DFT results

| formula | space group | functional | result |
|---|---|---|---|
| AgF₅Si | C2/c | r²SCAN | mean Bader charge (Ag) 0.85 e; mean Bader charge (Si) 3.42 e; mean Bader charge (F) -0.85 e |
| NbRh₆W | P6̄m2 | r²SCAN | mean Bader charge (Nb) 1.49 e; mean Bader charge (W) 1.09 e; mean Bader charge (Rh) -0.43 e |
| AgAl₂Y₆ | Immm | r²SCAN | mean Bader charge (Y) 1.09 e; mean Bader charge (Ag) -2.45 e; mean Bader charge (Al) -2.03 e |
| Ag₃La₄Ni | P4/mmm | r²SCAN | mean Bader charge (La) 1.26 e; mean Bader charge (Ni) -1.34 e; mean Bader charge (Ag) -1.23 e |
| Ag₂PdTi | P4mm | r²SCAN | mean Bader charge (Ti) 1.27 e; mean Bader charge (Pd) -0.78 e; mean Bader charge (Ag) -0.24 e |
| Cs₂F₃HMg | Immm | r²SCAN | mean Bader charge (Cs) 0.87 e; mean Bader charge (Mg) 1.76 e; mean Bader charge (H) -0.78 e; mean Bader charge (F) -0.91 e |
| Cr₂MgO₈Ra | P3̄m1 | r²SCAN | mean Bader charge (Ra) 1.74 e; mean Bader charge (Mg) 1.78 e; mean Bader charge (Cr) 2.21 e; mean Bader charge (O) -0.99 e |
| Cs3Pu4Br12 | Im-3 | r2SCAN+U | mean Bader charge (Cs) 0.88 e; mean Bader charge (Pu) 1.64 e; mean Bader charge (Br) -0.77 e |
| Br₆CsMgTl | P312 | r2SCAN+rVV10 | mean Bader charge (Cs) 0.88 e; mean Bader charge (Tl) 1.18 e; mean Bader charge (Mg) 1.71 e; mean Bader charge (Br) -0.63 e |
| As₄Fe₃Rh | Pm | r²SCAN | mean Bader charge (Fe) 0.53 e; mean Bader charge (Rh) -0.15 e; mean Bader charge (As) -0.36 e |
| Ca₅Ir₃O₁₂ | P6̄2m | r²SCAN | mean Bader charge (Ca) 1.59 e; mean Bader charge (Ir) 1.88 e; mean Bader charge (O) -1.13 e |
| O₆Re₂Sc | P2₁/c | r²SCAN | mean Bader charge (Sc) 2.14 e; mean Bader charge (Re) 2.36 e; mean Bader charge (O) -1.14 e |
| Ti2Nb3Al4 | C2/m | r²SCAN | mean Bader charge (Ti) 0.96 e; mean Bader charge (Nb) -0.31 e; mean Bader charge (Al) -0.25 e |
| BaSr2Ga2 | Cmc21 | r2SCAN+rVV10 | mean Bader charge (Ba) 0.91 e; mean Bader charge (Sr) 0.91 e; mean Bader charge (Ga) -1.36 e |
| Pb2FeIrO8 | Cmmm | r²SCAN | mean Bader charge (Pb) 2.16 e; mean Bader charge (Fe) 1.91 e; mean Bader charge (Ir) 2.11 e; mean Bader charge (O) -1.04 e |
| Hf2MoFe5B2 | P4/mbm | r²SCAN | mean Bader charge (Hf) 1.60 e; mean Bader charge (Mo) 0.25 e; mean Bader charge (Fe) -0.37 e; mean Bader charge (B) -0.80 e |